DFT results

r2SCAN+rVV10 shifted to the HSE06 gap gives triclinic C12H11N3O7 (P-1) a refractive index at 589 nm in a direction 23° from the a axis of 1.69, a principal refractive index at 589 nm approximately along b* of 1.82 and a 589 nm refractive index for polarization 22° off the c-axis of 2.18.
r²SCAN predicts that orthorhombic Sr2MgAs2 (Cmc21) has a mass density of 4.020 g/cm^3, a mean nearest-neighbour (NN) spacing of 2.847 Å, a unit cell dimension a of 4.447 Å, a unit-cell parameter b of 16.83 Å, a c of 7.716 Å and a Sr–neighbour distance averaged over the 7 closest atoms of 3.286 Å.
r²SCAN gives orthorhombic NbNiAl (Imma) a mass density of 7.06 g/cm^3, an energy relative to competing phases of -14 meV per atom, a cohesive energy per atom of 5.39 eV per atom and a density of states at the Fermi energy of 0.53 per eV per atom.
PET-OMat-S (machine-learned potential) gives YPtAuAg (I-4m2) (-0.5% uniaxial strain along [001]) (remark: without LO-TO splitting) a top zone-centre optical mode of 180 1/cm.
r2SCAN + spin-orbit coupling gives tetragonal Cu2MgSnSe4 (copper magnesium tin selenide) (I-42m) (remark: The undoped crystal's own electrons and holes change the coefficient by 10 μV/K or more up to 10¹⁸ per cm³ at 300 K, up to 10¹⁹ at 600 K and up to 10²⁰ at 900 K, and the second set's often at heavier doping and lower temperature too. Those values, of which some even have their sign reversed, hang on the gap, and on giving electrons and holes the same relaxation time. r2SCAN usually makes a gap too narrow. HSE06 gives these bands a gap of 0.91 eV) an electrical conductivity per relaxation time σ/τ of the undoped material at 300 K of 0.033 ×10¹⁸ per Ω m s, an electrical conductivity per relaxation time σ/τ of the undoped material at 600 K of 0.52 ×10¹⁸ per Ω m s and an electrical conductivity per relaxation time σ/τ of the undoped material at 900 K of 1.6 ×10¹⁸ per Ω m s.
HSE06 + spin-orbit coupling predicts that beta-LiAsSe2 has a Seebeck coefficient S of the undoped material in its most conductive direction at 600 K of -648 uV/K, a Seebeck coefficient S of the undoped material in its most conductive direction at 900 K of -490 uV/K, a Seebeck coeff. (intrinsic, 2nd most conductive direction, 600 K) of -30 uV/K, a Seebeck coeff. (intrinsic, 2nd most conductive direction, 900 K) of -134 uV/K, an intrinsic S at T = 600 K along the principal axis with the smallest σ of 611 uV/K and an intrinsic S at T = 900 K along the principal axis with the smallest σ of 393 uV/K.
r²SCAN predicts that tetragonal Tm5Os4Ge10 (P4/mbm) has a closest Os–Ge contact distance of 2.43 Å, a Ge–Ge nearest-neighbor distance of 2.48 Å and a closest Tm–Ge contact distance of 2.86 Å.
r2SCAN+rVV10 gives orthorhombic Ag2ThBr6 (Pnnm) a formation energy relative to the convex hull of 32 meV per atom, a cohesive energy per atom of 3.66 eV per atom, a mass density of 5.62 g/cm^3 and a spin-orbit-corrected formation energy per atom of -1.256 eV per atom.
r2SCAN+rVV10 with HSE06 band edges gives P63/mmc Na3Sb(0001) on R-3 CaSnO3(0001) a valence band offset (Na3Sb relative to CaSnO3) of 3.88 eV and a conduction band offset (Na3Sb relative to CaSnO3) of -0.04 eV.
r²SCAN gives orthorhombic RuRhPt (Imm2) a Ru 4d orbital occupancy per atom of 7.2, a centroid of the occupied Ru 4d PDOS (EF = 0) of -3.11 eV, a Rh 4d orbital occupancy per atom of 8.2, a centroid of the occupied Rh 4d PDOS (EF = 0) of -3.20 eV, a Pt 5d orbital occupancy per atom of 8.8 and a centroid of the occupied Pt 5d PDOS (EF = 0) of -4.22 eV.
r²SCAN predicts that the hexagonal ZrFe6Ge6 (0001) surface (P6/mmm) (outermost layer a half-occupied layer of Ge, subsurface Ge) has an average surface stress (fxx + fyy)/2 (positive in tension) of 2.7 N/m.
HSE predicts that substitutional Fe on the Ni site in monoclinic LaRh2NiB (P2/m) (1 in 6) (remark: doubtful: it includes the strain energy of another functional's geometry) has a substitutional energy of 0.90 eV.
PBE0 gives triclinic Pb8Ge7WF48 (P-1) a theoretical Eg^dir of 3.05 eV, a mass density of 5.20 g/cm^3 and an energy relative to competing phases of 1 meV per atom.
r²SCAN predicts that skutterudite YRu4P12 has a temperature coefficient of resistivity at 300 K of 0.39 % per K, a resistivity ρ at T = 77 K of 30 μΩ cm, a 8 nm wire resistivity at 300 K along the best of three axes of 290 μΩ cm, a current-weighted electron mean free path at 300 K of 2.6 nm, a Drude scattering time τ at 300 K of 7.2 fs and an electronic thermal conductivity from the Wiedemann–Franz law at 300 K of 2.8 W/(m K).
r²SCAN gives TiVWCr (F-43m) a ratio of absorption cross-section to particle volume for a small sphere suspended in water at wavelengths of 400 to 700 nm of 9.9 μm²/μm³ and a ratio of absorption cross-section to particle volume for a small sphere suspended in water at wavelengths of 700 to 1350 nm of 5.1 μm²/μm³.
r²SCAN gives monoclinic FePtCu (P21/m) a compression modulus of 187 GPa.
r²SCAN gives orthorhombic Hf2ZrC3 (Pnma) a real part of the dielectric constant at a wavelength of 633 nm of 3.3 and an ε″(633 nm) of 15.
r²SCAN gives tetragonal SrNb4O6 (P4/mmm) a slope of ω(P) for the highest-energy phonon of 8.2 cm-1/GPa, a −∂ln ν/∂ln V for the topmost phonon mode of 2.35, a minimum mode Grüneisen parameter for frequencies at or above 50 cm-1 of -0.44 and a K of 205 GPa.
r²SCAN predicts that Ba2Pt6SiAs (R-3m) has a shear modulus μ of 33.2 GPa, a modulus of elasticity in tension of 91.2 GPa, a Poisson's ratio ν of 0.38, a mass density of 12.1 g/cm^3, an incompressibility K of 122 GPa and an elastic anisotropy index Aᵁ of 0.87.
r²SCAN gives monoclinic GdTiO3Cl (C2/m) an elastic constant C46 of 4.5 GPa.
r²SCAN gives tetragonal Au2ZrSn (I4/mmm) a ρ × λ (worst axis) of 13.7 ×10⁻¹⁶ Ω m².
r2SCAN+rVV10 predicts that a Ni(001) coating on layered boron nitride-structured BN(0001) has an interface spacing of 2.29 Å.
r²SCAN predicts that monoclinic SrMgB2O5 (P21/c) (at 300 K) has a frequency ω at which the normalized cumulative κL reaches 50% of 65 1/cm and a frequency ω at which the normalized cumulative κL reaches 90% of 222 1/cm.
r2SCAN+rVV10 gives orthorhombic perovskite BaTiO3(100) covered by rhombohedral Ni3S2(10-11) (remark: this method failed a lab check: work of separation) an ideal work of separation of 1.13 J/m2.
the study of doping limits (r2SCAN, against HSE06's band edges) gives cubic Tm3Au3Bi4 (I-43d) an n-type pinning energy below the CBM of -0.08 eV and a VBM-referenced Fermi energy at the hole-doping limit of -0.26 eV.
HSE predicts that trigonal Pt2Al3 (P-3m1) (+2% uniaxial strain along [11-20], other dimensions held) has a theoretical energy band gap of 0.00 eV.
r2SCAN with HSE06 band edges gives an O self-interstitial in orthopyroxene magnesium metagermanate a zero-phonon energy for hole capture at a centre of charge -1 of 2.50 eV, a Franck–Condon shift for hole capture at charge -1 of 1.68 eV, a peak photon energy emitted if hole capture by the -1 charge state is radiative of 0.82 eV and a free-to-bound emission linewidth at 300 K (hole capture in charge state -1) of 0.73 eV.
r²SCAN gives Zr2CuIn3 (Cm) an average interband contribution to Im(ε) in the 800–2500 nm range of 31.
GGA-PBEsol gives tetragonal In2SnPb (I-4m2) (-2% uniaxial strain along [010]) (remark: doubtful) an average vF of 9.827 10⁵ m/s.
r2SCAN+U gives rhombohedral ZnTiW(PO4)3 (R3c) a spin splitting between the valence band edges of 2.70 eV and an opposite-spin conduction band edge above the CBM of 0.19 eV.
r2SCAN+DMFT at 600 K gives rhombohedral Ni18AlO38 (R-3) (double counting: following, bands: r2scan, kelvin: 600) a percentage of magnetic-ion-derived states at the poorer edge of the DMFT gap Eg, reported as 0 if Eg is zero or set by a wide band of 0.00 %.
BEEF-vdW predicts that the rhombohedral IrCo3Ni (11-20) surface (R3m) (7.7 Å film) has a total magnetic moment per atom of 1.23 Bohr magnetons per atom.